First-principles data

| crystal | symmetry | method | optical reflectivity R at 450 nm [%] | optical reflectivity R at 550 nm [%] | optical reflectivity R at 633 nm [%] | optical reflectivity R at 650 nm [%] |
|---|---|---|---|---|---|---|
| NbSnSb | Fddd | r2SCAN | 52 | 54 | 53 | 52 |
| Cu6AuGe2 | Immm | r2SCAN | 57 | 61 | 64 | 66 |
| Pt6InSn | P4/mmm | r2SCAN | 60 | 66 | 64 | 64 |
| WPt2 | I4/mmm | r2SCAN | 58 | 64 | 68 | 69 |
| Ca3Ni4In2 | C2/m | r2SCAN | 52 | 52 | 56 | 56 |
| Ni4ZnIn | C2/m | r2SCAN | 45 | 49 | 57 | 58 |
| Mn2Pd4GaSn | R-3m | r2SCAN | 37 | 42 | 54 | 57 |